DFT results

1. SrMg5Pd2 [Immm]: r2SCAN bare Drude plasma energy 5.51 eV, minimum unscreened plasma energy over polarizations 5.15 eV, lowest plasmon excitation energy 8.41 eV, Q_LSP (−ε′/ε″) at 633 nm 2.1, solar absorptance of an opaque sample 20 %, visible light transmittance of a 10 nm film 44 %
2. Y2Zn5Al [Cmcm]: r2SCAN bare Drude plasma energy 3.27 eV, minimum unscreened plasma energy over polarizations 2.52 eV, lowest plasmon excitation energy 13.41 eV, Q_LSP (−ε′/ε″) at 633 nm 0.43, solar absorptance of an opaque sample 39 %, visible light transmittance of a 10 nm film 32 %
3. SrPt3Al9 [R32]: r2SCAN bare Drude plasma energy 3.32 eV, minimum unscreened plasma energy over polarizations 2.27 eV, lowest plasmon excitation energy 15.78 eV, solar absorptance of an opaque sample 51 %, visible light transmittance of a 10 nm film 28 %, spectral extent of optical hyperbolicity 0.00 eV
4. Y4SiBiSe2 [P2/m]: r2SCAN+rVV10 bare Drude plasma energy 3.59 eV, minimum unscreened plasma energy over polarizations 3.38 eV, lowest plasmon excitation energy 0.92 eV, width of the transparent region above the plasmon frequency 0.03 eV, solar absorptance of an opaque sample 62 %, visible light transmittance of a 10 nm film 41 %
5. CaPd2InGa [P4/nmm]: r2SCAN bare Drude plasma energy 5.31 eV, minimum unscreened plasma energy over polarizations 4.83 eV, lowest plasmon excitation energy 11.54 eV, Q_LSP (−ε′/ε″) at 633 nm 1.3, solar absorptance of an opaque sample 27 %, visible light transmittance of a 10 nm film 42 %
6. PdAgAuBi [F-43m]: r2SCAN bare Drude plasma energy 5.40 eV, lowest plasmon excitation energy 11.12 eV, solar absorptance of an opaque sample 39 %, visible light transmittance of a 10 nm film 16 %, mean interband ε″ (800–2500 nm) 20
7. NiRhSn4 [I4/mcm]: r2SCAN bare Drude plasma energy 4.30 eV, minimum unscreened plasma energy over polarizations 3.98 eV, lowest plasmon excitation energy 14.82 eV, solar absorptance of an opaque sample 41 %, visible light transmittance of a 10 nm film 21 %, spectral extent of optical hyperbolicity 0.00 eV
8. VCrIrSi [F-43m]: r2SCAN bare Drude plasma energy 2.23 eV, lowest plasmon excitation energy 21.42 eV, solar absorptance of an opaque sample 41 %, visible light transmittance of a 10 nm film 10 %, mean interband ε″ (800–2500 nm) 17